Computed values

Formula	Space group	Case	Method	Remark	Result
CsNdO2	P63/mmc	holes	DFT-HSE06	-	thermopower at 600 K for a doping level of 1e+18 cm⁻³ 860 μV/K; thermopower at 600 K for a doping level of 1e+19 cm⁻³ 662 μV/K; thermopower at 600 K for a doping level of 1e+20 cm⁻³ 464 μV/K; thermopower at 600 K for a doping level of 1e+21 cm⁻³ 273 μV/K
SrAgBi	#194	conduction-band electrons	r2SCAN + spin-orbit coupling	The undoped crystal's own electrons and holes change the coefficient by 10 μV/K or more up to 10²⁰ per cm³ at 300 K, up to 10²⁰ at 600 K and up to 10²⁰ at 900 K, and the second set's often at heavier doping and lower temperature too. Those values hang on the overlap, and on giving electrons and holes the same relaxation time. r2SCAN can close a real gap	thermopower at 600 K for a doping level of 1e+18 cm⁻³ -73 μV/K; thermopower at 600 K for a doping level of 1e+19 cm⁻³ -85 μV/K; thermopower at 600 K for a doping level of 1e+20 cm⁻³ -135 μV/K; thermopower at 600 K for a doping level of 1e+21 cm⁻³ -58 μV/K
Ba3Ca2Si2N6	C2/c	electrons	r2SCAN + spin-orbit coupling	-	thermopower at 600 K for a doping level of 1e+18 cm⁻³ -521 μV/K; thermopower at 600 K for a doping level of 1e+19 cm⁻³ -325 μV/K; thermopower at 600 K for a doping level of 1e+20 cm⁻³ -145 μV/K
Rb2Al2Sb2O7	#164	mobile holes (h⁺)	HSE06 + spin-orbit coupling	-	thermopower at 600 K for a doping level of 1e+18 cm⁻³ 787 μV/K; thermopower at 600 K for a doping level of 1e+19 cm⁻³ 588 μV/K; thermopower at 600 K for a doping level of 1e+20 cm⁻³ 390 μV/K; thermopower at 600 K for a doping level of 1e+21 cm⁻³ 190 μV/K
Sr3P4	#43	conduction-band electrons	r2SCAN + spin-orbit coupling	The undoped crystal's own electrons and holes change the coefficient by 10 μV/K or more up to 10¹⁸ per cm³ at 900 K, and the second set's often at heavier doping and lower temperature too. Those values hang on the gap, and on giving electrons and holes the same relaxation time. r2SCAN usually makes a gap too narrow. HSE06 gives these bands a gap of 1.49 eV	thermopower at 600 K for a doping level of 1e+18 cm⁻³ -633 μV/K; thermopower at 600 K for a doping level of 1e+19 cm⁻³ -436 μV/K; thermopower at 600 K for a doping level of 1e+20 cm⁻³ -250 μV/K; thermopower at 600 K for a doping level of 1e+21 cm⁻³ -92 μV/K
Sr2GeF8	#12	conduction-band electrons	r2SCAN + spin-orbit coupling	-	thermopower at 600 K for a doping level of 1e+18 cm⁻³ -536 μV/K; thermopower at 600 K for a doping level of 1e+19 cm⁻³ -339 μV/K; thermopower at 600 K for a doping level of 1e+20 cm⁻³ -157 μV/K; thermopower at 600 K for a doping level of 1e+21 cm⁻³ -44 μV/K
TlH2PO3	#33	mobile holes (h⁺)	r2SCAN + spin-orbit coupling	-	thermopower at 600 K for a doping level of 1e+18 cm⁻³ 727 μV/K; thermopower at 600 K for a doping level of 1e+19 cm⁻³ 529 μV/K; thermopower at 600 K for a doping level of 1e+20 cm⁻³ 330 μV/K; thermopower at 600 K for a doping level of 1e+21 cm⁻³ 134 μV/K
Cu2ZnSnSe3S	#1	conduction-band electrons	r2SCAN + spin-orbit coupling	The undoped crystal's own electrons and holes change the coefficient by 10 μV/K or more up to 10¹⁸ per cm³ at 600 K and up to 10¹⁹ at 900 K, and the second set's often at heavier doping and lower temperature too. Those values hang on the gap, and on giving electrons and holes the same relaxation time. r2SCAN usually makes a gap too narrow. HSE06 gives these bands a gap of 0.86 eV	thermopower at 600 K for a doping level of 1e+18 cm⁻³ -135 μV/K; thermopower at 600 K for a doping level of 1e+19 cm⁻³ -126 μV/K; thermopower at 600 K for a doping level of 1e+20 cm⁻³ -106 μV/K
Sn3Se2S2	#12	conduction-band electrons	HSE06 + spin-orbit coupling	-	thermopower at 600 K for a doping level of 1e+18 cm⁻³ -502 μV/K; thermopower at 600 K for a doping level of 1e+19 cm⁻³ -305 μV/K; thermopower at 600 K for a doping level of 1e+20 cm⁻³ -126 μV/K; thermopower at 600 K for a doping level of 1e+21 cm⁻³ -69 μV/K
Ba2P7Cl	#11	conduction-band electrons	r2SCAN + spin-orbit coupling	-	thermopower at 600 K for a doping level of 1e+18 cm⁻³ -598 μV/K; thermopower at 600 K for a doping level of 1e+19 cm⁻³ -401 μV/K; thermopower at 600 K for a doping level of 1e+20 cm⁻³ -214 μV/K; thermopower at 600 K for a doping level of 1e+21 cm⁻³ -80 μV/K
TaS5	#11	conduction-band electrons	HSE06 + spin-orbit coupling	-	thermopower at 600 K for a doping level of 1e+18 cm⁻³ -12 μV/K; thermopower at 600 K for a doping level of 1e+19 cm⁻³ -12 μV/K; thermopower at 600 K for a doping level of 1e+20 cm⁻³ -12 μV/K
AlPSe2S2	#16	mobile holes (h⁺)	HSE06 + spin-orbit coupling	-	thermopower at 600 K for a doping level of 1e+18 cm⁻³ 643 μV/K; thermopower at 600 K for a doping level of 1e+19 cm⁻³ 445 μV/K; thermopower at 600 K for a doping level of 1e+20 cm⁻³ 251 μV/K; thermopower at 600 K for a doping level of 1e+21 cm⁻³ 77 μV/K